Crystal & Space group & System & Functional & Remark & Result & experimental value \\
\hline
In2Se3 & I41md & - & r2SCAN+rVV10 & - & E_form -0.63 eV per atom & In2Se3 (phase not stated): formation enthalpy = -326.4 kJ/mol (298.15 K) \\
monoclinic intermetallic Y₂Pt₂Sn & No. 15 & Sn 3d XPS peak, reference: white tin, in space group 141 & DFT (r2SCAN) & - & core-level binding energy referenced to the Fermi level 484.79 eV; XPS chemical shift -0.11 eV; ΔBE (initial-state contribution) -0.28 eV; BE shift due to core-hole screening 0.17 eV & - \\
cubic calcium magnesium iron hydride Ca₄Mg₄Fe₃H₂₂ & No. 215 & - & r2SCAN shifted to the HSE06 gap & - & photon energy at which the direct absorption coefficient reaches 10 μm⁻¹ 5.72 eV; direct contribution to the absorption coefficient at 589 nm 0.00 per μm; limiting efficiency of a 0.5-micrometre-thick solar cell based on the direct absorption spectrum 0.0 % & - \\
monoclinic CuCo(SO₄)₂ & No. 14 & - & r2SCAN+U & - & electron effective mass in a direction tilted 2 degrees from the c axis 5.5 m_0; electron effective mass along b 9.6 m_0 & - \\
orthorhombic V₃B₄(001) covered by body-centered cubic Mo(110) & - & - & r2SCAN+rVV10 & - & ideal work of separation 5.17 J m⁻²; minimum distance across the interface d_min 2.45 angstrom; contact potential across the interface 0.69 eV & - \\
tetragonal intermetallic CrNi₃Pt₄ & No. 139 & - & DFT (r2SCAN) & - & d ln μ/d ln V of the magnetic moment μ 1.80; modulus of hydrostatic compression 215 GPa & - \\
CsPdBr3 & C2/m & - & DFT (r2SCAN) & - & minimum optical phonon frequency ω_min at the Γ point (imaginary modes negative) 23.75 cm^-1 & - \\
orthorhombic Zn₃Se₂Te & No. 21 & - & hybrid DFT (HSE06) & - & theoretical max. energy gap near E_F 2.098 eV; theoretical E_gap (HOMO-LUMO) 2.098 eV & - \\
tetragonal intermetallic Mg₅ZrPd₄ & No. 123 & - & DFT (r2SCAN) & - & average volume of magnesium atoms by Bader partitioning 5.9 Å3; average volume of zirconium atoms by Bader partitioning 33.0 Å3; average volume of palladium atoms by Bader partitioning 27.0 Å3 & - \\
BaPd2In2 & I4/mmm & - & DFT (r2SCAN) & - & bulk resistivity times mean free path along the axis where the product is largest 22.9 ×10⁻¹⁶ Ω m² & - \\
CsBa2SnS4 & Cmcm & - & r2SCAN+rVV10 & - & shortest Sn–S bond length 2.45 angstrom; shortest Ba–S bond length 3.09 angstrom; shortest Cs–S bond length 3.70 angstrom & - \\
orthorhombic Cu₂AsO₅ & No. 63 & - & DFT (r2SCAN) & - & Cu 3d orbital occupancy per atom 9.1; band center ε_3d − E_VBM of occupied Cu states -2.79 eV; As 4s orbital occupancy per atom 0.7; band center ε_4s − E_VBM of occupied As states -10.00 eV; As 4p orbital occupancy per atom 1.2; band center ε_4p − E_VBM of occupied As states -6.13 eV & - \\
tetragonal lead mercury zinc telluride PbHgZnTe₃ & No. 107 & at 4 GPa & DFT (r2SCAN) & - & volume change -7.033 % & - \\
monoclinic Rb₂PuBr₂Cl₄ & No. 12 & - & r2SCAN+rVV10 shifted to the HSE06 gap & - & refractive index at 589 nm for light polarized along b 1.78; principal index of refraction at λ = 589 nm with vibration direction 21° from c 1.80; refractive index at 589 nm in a direction 54° from the a axis 1.87 & - \\
orthorhombic C₄H₆O₂ & No. 43 & - & rVV10 & - & effective mass of electrons 1.66 m_0 & - \\
orthorhombic FeAs₂O & No. 26 & neutral native O interstitial, 32-atom cell & r2SCAN+rVV10 & - & total spin magnetic moment of the cell 0.000 μB; highest spin moment of any atom 3.317 μB & - \\
Zr8Co2FeNi & P422 & - & EAM (force field) & doubtful: it relaxed to a cell whose proportions differ from the given one's by over 8% & incompressibility 128 GPa & - \\
Sr4OF6 & P42/nmc & holes & HSE06 + SOC & The holes are so heavy that they may hop rather than move in bands, which the calculation assumes & 900 K Seebeck coefficient when doped to 1e+18 carriers per cubic centimeter 886 μV K⁻¹; 900 K Seebeck coefficient when doped to 1e+19 carriers per cubic centimeter 687 μV K⁻¹; 900 K Seebeck coefficient when doped to 1e+20 carriers per cubic centimeter 489 μV K⁻¹; 900 K Seebeck coefficient when doped to 1e+21 carriers per cubic centimeter 288 μV K⁻¹ & - \\
monoclinic intermetallic Ca₃Cu₂Al₇(100) surface & No. 12 & 13.5 Å film & DFT-PBEsol & - & electron work function 3.63 eV & - \\
monoclinic Sn₅S₃Se₂ & No. 12 & on the lattice of Pb5S3Se2 & DFT (r2SCAN) & - & average nearest-neighbor distance 2.862 angstrom; Sn-site bond length averaged over the 6 nearest neighbours 3.031 angstrom & - \\
rhombohedral lanthanum gallium telluride La₂Ga₂Te & No. 166 & - & r2SCAN+rVV10 & - & average Bader charge of La 1.49 e; average Bader charge of Ga -0.84 e; average Bader charge of Te -1.31 e & - \\
cubic LiCl(100) covered by cubic Cs₂PtCl₆(100) & - & - & r2SCAN+rVV10 with HSE06 band edges & - & VBO (Cs₂PtCl₆ relative to LiCl) 1.12 eV; CBO (Cs₂PtCl₆ relative to LiCl) -3.62 eV & - \\
Sc3AgC & R-3c & - & DFT (r2SCAN) & - & optical absorption per unit volume of a small spherical particle in water between 400 and 700 nm 16 μm²/μm³; optical absorption per unit volume of a small spherical particle in water between 700 and 1350 nm 7.6 μm²/μm³ & - \\
SrYZn10 & Pmmm & - & DFT (r2SCAN) & - & modulus of elasticity in shear 47.3 GPa; Young's modulus 118 GPa; ν 0.25; density ρ 6.63 g cm⁻³; modulus of hydrostatic compression 76.6 GPa; universal anisotropic index 0.28 & - \\